According to HSE, NiU3O10 in P-1 has a calculated least direct gap of 3.41 eV and a calculated band gap with spin-orbit coupling of 3.08 eV.

At the HSE level, rock salt PbS shows a calculated least direct gap of 0.85 eV. Measurements on it find a smallest direct gap of 0.41 eV (rocksalt, 300 K).

At the HSE level, InAlSe2 in Cm shows a calculated least direct gap of 1.30 eV and a calculated band gap with spin-orbit coupling of 1.07 eV.

At the HSE level, Ba2Cu2CoO2S2 in I4/mmm shows a calculated least direct gap of 2.36 eV.

According to r2SCAN+rVV10, Cd4TeSe3 in Pmm2 has a calculated least direct gap of 0.83 eV and a calculated band gap with spin-orbit coupling of 0.71 eV.

At the r2SCAN+rVV10 level, C10H13BrO2 in P2_1 shows a calculated least direct gap of 3.21 eV.

At the HSE level, Sr2Ge3O8 in C2/m shows a calculated least direct gap of 5.03 eV, a density of 5.29 g/cm³ and an energy above competing phases of 59 meV/atom.

According to HSE, CdAu2SiS4 in P-4 has a calculated least direct gap of 4.15 eV.

According to HSE, Rb2TbHoTe4 in P2/m (remark: 4f levels left out) has a calculated least direct gap of 1.93 eV, a calculated band gap with spin-orbit coupling of 1.63 eV and a calculated least direct gap with spin-orbit coupling of 1.63 eV.

According to r²SCAN, 3R-LaCuO2 has a calculated least direct gap of 2.75 eV.

At the HSE level, CdSbO2Cl in P21/m shows a calculated least direct gap of 3.59 eV, a calculated band gap with spin-orbit coupling of 3.48 eV and a calculated least direct gap with spin-orbit coupling of 3.59 eV.

According to HSE, MgNi2O4 in I41/a has a calculated least direct gap of 2.41 eV.